Na₃MnBr₆ (sodium manganese bromide) [C2/c, #15]; r²SCAN+U+rVV10; convex hull distance ΔE_hull 63 meV atom⁻¹; calculated density 3.54 g/cm^3
Ca₂TiTaO₆ (calcium titanium tantalum oxide) [C2/m, #12]; r²SCAN+U; convex hull distance ΔE_hull 8 meV atom⁻¹; calculated density 5.62 g/cm^3; E_form (SOC) -3.383 eV atom⁻¹
Mn₂P₄O₁₃ [P2₁/c, #14]; r²SCAN+U; convex hull distance ΔE_hull 10 meV atom⁻¹; calculated density 3.13 g/cm^3
SrCaGe₂O₆ [C2/c, #15]; DFT (r2SCAN); convex hull distance ΔE_hull 63 meV atom⁻¹; cohesive energy E_c 5.33 eV atom⁻¹; calculated density 4.27 g/cm^3
MgSn(PO₄)₂ [C2/m, #12]; DFT (r2SCAN); convex hull distance ΔE_hull 11 meV atom⁻¹; cohesive energy E_c 5.30 eV atom⁻¹; calculated density 4.05 g/cm^3; E_form (SOC) -2.423 eV atom⁻¹
CsNaFe₂Br₈ (cesium sodium iron bromide) [P1̄, #2]; r²SCAN+U+rVV10; convex hull distance ΔE_hull 36 meV atom⁻¹; calculated density 3.57 g/cm^3
langasite-type Sr₃Al₃TaSi₂O₁₄; DFT (r2SCAN); convex hull distance ΔE_hull 0.0 meV atom⁻¹; cohesive energy E_c 6.50 eV atom⁻¹; calculated density 4.55 g/cm^3; E_form (SOC) -3.320 eV atom⁻¹
Rb₃Na(TeO₃)₂ [P3̄m1, #164]; DFT (r2SCAN); convex hull distance ΔE_hull 18 meV atom⁻¹; cohesive energy E_c 3.67 eV atom⁻¹; calculated density 4.19 g/cm^3; E_form (SOC) -1.589 eV atom⁻¹
AuInS₂ (gold indium sulfide) [P2₁, #4]; r²SCAN+rVV10; convex hull distance ΔE_hull 59 meV atom⁻¹; cohesive energy E_c 3.60 eV atom⁻¹; calculated density 6.46 g/cm^3; E_form (SOC) -0.438 eV atom⁻¹
C₁₁H₁₃Cl₂N₃O₈ [P2₁, #4]; r²SCAN+rVV10; convex hull distance ΔE_hull 630 meV atom⁻¹; cohesive energy E_c 4.33 eV atom⁻¹; calculated density 1.74 g/cm^3
Ba₂YAlO₅ (barium yttrium aluminum oxide) [P2₁/c, #14]; DFT (r2SCAN); convex hull distance ΔE_hull 0.0 meV atom⁻¹; cohesive energy E_c 6.24 eV atom⁻¹; calculated density 5.40 g/cm^3
Y₂S₃ (yttrium sulfide) [R3̄c, #167]; r²SCAN+rVV10; convex hull distance ΔE_hull 31 meV atom⁻¹; cohesive energy E_c 5.98 eV atom⁻¹; calculated density 3.62 g/cm^3; vs experiment: Y2S3 (P21/m): cohesive energy 5.91 eV per atom (heats of formation); Y2S3 (monoclinic, P21/m): density 3.91 g/cm³
AgTaCl₆ (silver tantalum chloride) [R3̄, #148]; r²SCAN+rVV10; convex hull distance ΔE_hull 0.0 meV atom⁻¹; cohesive energy E_c 3.83 eV atom⁻¹; calculated density 4.33 g/cm^3; E_form (SOC) -1.408 eV atom⁻¹
KTlCl₄ (potassium thallium chloride) [I4₁/a, #88]; r²SCAN+rVV10; convex hull distance ΔE_hull 0.0 meV atom⁻¹; cohesive energy E_c 2.84 eV atom⁻¹; calculated density 3.62 g/cm^3; E_form (SOC) -1.414 eV atom⁻¹
K₂Na₂Eu₄Ta₂O₁₃ [C2/c, #15]; DFT (r2SCAN); convex hull distance ΔE_hull 0.0 meV atom⁻¹; cohesive energy E_c 5.74 eV atom⁻¹; calculated density 6.32 g/cm^3; E_form (SOC) -2.905 eV atom⁻¹
Na₃LiTi₂F₁₂ (sodium lithium titanium fluoride) [P4̄2₁c, #114]; DFT (r2SCAN); convex hull distance ΔE_hull 0.0 meV atom⁻¹; cohesive energy E_c 4.85 eV atom⁻¹; calculated density 2.85 g/cm^3
Li2HfCl6 [P-31c]; r²SCAN+rVV10; convex hull distance ΔE_hull 0.0 meV atom⁻¹; cohesive energy E_c 4.16 eV atom⁻¹; calculated density 3.37 g/cm^3; E_form (SOC) -2.179 eV atom⁻¹
C₅H₇Cl₂N₅O [Pnma, #62]; r²SCAN+rVV10; convex hull distance ΔE_hull 97 meV atom⁻¹; cohesive energy E_c 4.61 eV atom⁻¹; calculated density 1.75 g/cm^3
KCN [R3m, #160]; DFT (r2SCAN); convex hull distance ΔE_hull 150 meV atom⁻¹; cohesive energy E_c 4.77 eV atom⁻¹; calculated density 1.87 g/cm^3; vs experiment: KCN (Fm-3m): density 1520 kg/m³ (289 K)
Sr₄FeRuO₈ (strontium iron ruthenium oxide) [Cmmm, #65]; r²SCAN+U; convex hull distance ΔE_hull 0.0 meV atom⁻¹; calculated density 5.49 g/cm^3
La3ZnAlS7 [P63]; DFT (r2SCAN); convex hull distance ΔE_hull 7 meV atom⁻¹; cohesive energy E_c 5.15 eV atom⁻¹; calculated density 4.35 g/cm^3
K₂Hg₂CdSe₄ (potassium mercury cadmium selenide) [C2/m, #12]; r²SCAN+rVV10; convex hull distance ΔE_hull 45 meV atom⁻¹; cohesive energy E_c 2.47 eV atom⁻¹; calculated density 6.03 g/cm^3; E_form (SOC) -0.762 eV atom⁻¹
Na3As [P63/mmc]; DFT (r2SCAN); convex hull distance ΔE_hull 0.0 meV atom⁻¹; cohesive energy E_c 2.08 eV atom⁻¹; calculated density 2.42 g/cm^3; vs experiment: density 2.36 g/cm³
LuInO₃ (lutetium indium oxide) [P6₃cm, #185]; DFT (r2SCAN); convex hull distance ΔE_hull 33 meV atom⁻¹; cohesive energy E_c 5.87 eV atom⁻¹; calculated density 8.29 g/cm^3; vs experiment: density 8.3 g/cm³